Computed values

[r2SCAN+U+rVV10] ordered W0.5Mo0.5F3 [R-3]: unit cell volume (hexagonal axes) = 326.2 Å³, number of atoms in the cell = 24
[GFN1-xTB (tight binding)] InGa2P3 [Imm2]: unit cell volume (12 atoms) = 280.6 Å³
[PBE+D3(BJ)] HfSSe [P2/m]: unit cell volume = 137.6 Å³, number of atoms in the cell = 6
[r²SCAN] Ca9Si3Sb2 [Pnma]: unit cell volume (56 atoms) = 1716 Å³, volume per atom = 30.64 Å³
[r²SCAN] Mg4PdCu [I422]: unit cell volume = 218.3 Å³, number of atoms in the cell = 12, volume per atom = 18.19 Å³
[GGA-PBEsol] ordered MgSe0.6Te0.4 [R3m]: unit cell volume (hexagonal axes, 30 atoms) = 866.4 Å³
[GGA-PBEsol] BaMg [Fd-3m]: unit cell volume = 549.9 Å³, number of formula units Z = 8
[r²SCAN] YRe2 [P63/mmc]: unit cell volume (12 atoms) = 222.8 Å³
[HSE] Mo2GaC [R3m]: unit cell volume (hexagonal axes) = 156.0 Å³, number of atoms in the cell = 12
[r²SCAN] ScZr [Pm-3m]: unit cell volume = 47.26 Å³, number of formula units Z = 1, volume per atom = 23.63 Å³
[r²SCAN] La6SbO12 [R-3]: unit cell volume (hexagonal axes) = 921.1 Å³, number of formula units Z = 3, volume per atom = 16.16 Å³
[r²SCAN] KLaHg2O4 [C2/m]: unit cell volume (Z = 2) = 328.5 Å³, volume per atom = 20.53 Å³
[r²SCAN] strontium hafnate [Cmcm]: unit cell volume = 418.5 Å³, number of atoms in the cell = 20, volume per atom = 20.92 Å³
[GGA-PBEsol] Pb3Ti2SnO9 [P4mm]: unit cell volume = 193.3 Å³, number of formula units Z = 1, volume per atom = 12.89 Å³
[r²SCAN] BiInTaO6 [P42nm]: unit cell volume (Z = 2) = 238.3 Å³
[GGA-PBEsol] YGe2NbO8 [I-4]: unit cell volume = 253.1 Å³, number of atoms in the cell = 24
[GGA-PBEsol] ordered Rb0.5K0.5CdCl2Br [I4/mmm]: unit cell volume = 580.8 Å³, number of atoms in the cell = 20, volume per atom = 29.04 Å³
[SOGGA] ZnHfO3 [Amm2]: unit cell volume (Z = 2) = 166.9 Å³, volume per atom = 16.69 Å³
[r²SCAN] Gd2MgNi2 [P4/mbm]: unit cell volume (Z = 2) = 204.8 Å³, volume per atom = 20.48 Å³
[rVV10] carbon tetrabromide [C2/c]: unit cell volume (20 atoms) = 569.9 Å³
[r²SCAN] HfNb3GaC3 [R3m]: unit cell volume (hexagonal axes) = 315.8 Å³, number of formula units Z = 3
[GGA-PBE] Na6MnAs4 [P63mc]: unit cell volume (22 atoms) = 548.5 Å³
[r²SCAN] AgCuCdSiS4 [Pc]: unit cell volume = 329.6 Å³, number of atoms in the cell = 16
[r²SCAN] Na2BaNI [P4/mmm]: unit cell volume = 134.3 Å³, number of atoms in the cell = 5
[r²SCAN] Ag8MgAl7O16 [R-3m]: unit cell volume (hexagonal axes) = 1066 Å³, number of atoms in the cell = 96
[GGA-PBEsol] YMn2Sn2 [I4/mmm] (remark: not the ground state): unit cell volume (Z = 2) = 197.7 Å³, volume per atom = 19.77 Å³
[GGA-PBE] HfV3Si4 [Pm]: unit cell volume (8 atoms) = 115.0 Å³
[Stillinger-Weber (force field)] ordered Cd0.5Zn0.5S [P3m1]: unit cell volume (4 atoms) = 88.62 Å³
[r²SCAN] TaNb2HfN4 [Pmm2]: unit cell volume = 88.61 Å³, number of atoms in the cell = 8
[GGA-PBEsol] Sr2Co3O5 [Immm]: unit cell volume = 238.6 Å³, number of atoms in the cell = 20
[r²SCAN] rutile HfO2 [P42/mnm]: unit cell volume (Z = 2) = 75.36 Å³
[r²SCAN] Zr3MoC4 [R-3m]: unit cell volume (hexagonal axes) = 294.7 Å³, number of atoms in the cell = 24